Computed values

formula	symmetry	theory	result
Be2BaN2	I4/mcm	r2SCAN meta-GGA	density 4.53 g cm⁻³; E_hull (compound itself excluded from the hull) -109 meV atom⁻¹; E_coh per atom 4.99 eV atom⁻¹
IrCo5V5Ti	Cm	GGA-PBEsol	density 8.941 g cm⁻³; average nearest-neighbour interatomic distance 2.471 Å; unit cell dimension a 13.60 Å; b 4.103 Å; c-axis lattice parameter 5.805 Å; conventional unit-cell parameter β 115.1 deg
Sc2Te	Pnma	r2SCAN+rVV10	density 5.14 g cm⁻³; E_hull (compound itself excluded from the hull) -9 meV atom⁻¹; E_coh per atom 4.59 eV atom⁻¹; density of states at the Fermi level 0.79 per eV per atom
Mn4MgGe3	P4mm	r2SCAN meta-GGA	density 5.87 g cm⁻³; E_hull (compound itself excluded from the hull) 63 meV atom⁻¹; E_coh per atom 3.45 eV atom⁻¹; density of states at the Fermi level 0.38 per eV per atom